When tetragonal Fe4 Ni2 Sc2 Si6 Y1 (No. 139) is calculated with r2SCAN meta-GGA, the unit cell volume (30 atoms) is 436.8 Å³.
We ran HSE06 hybrid DFT on monoclinic Al2 In3 P5 (No. 8) and found that its cell volume V is 468.6 Å³ and its number of formula units Z is 2.
We ran r2SCAN+rVV10 on hexagonal Bi2 Ru1 Sc3 Y3 (No. 189) and found that its unit cell volume is 228.2 Å³ and its number of formula units Z is 1.
When rhombohedral Ga3 O6 Sc1 (No. 146) is calculated with revPBE, the unit cell volume (hexagonal axes, Z = 3) is 325.7 Å³.
When monoclinic ordered CsNa1.5Li0.5P (No. 6) is calculated with HSE06 hybrid DFT, the unit cell volume (8 atoms) is 242.8 Å³ and the volume per atom is 30.34 Å³.
We ran r2SCAN+U on monoclinic Cl7 Np2 Tl1 (No. 12) and found that its cell volume V (Z = 2) is 666.4 Å³ and its volume per atom is 33.32 Å³.
When orthorhombic Al1 Hg1 Sb3 Si1 (No. 20) is calculated with r2SCAN+rVV10, the volume of the conventional unit cell is 2128 Å³ and the number of formula units Z is 12.
We ran r2SCAN+U on Ni2V4O9 (P-1) and found that its unit cell volume is 297.9 Å³ and its number of formula units Z is 2.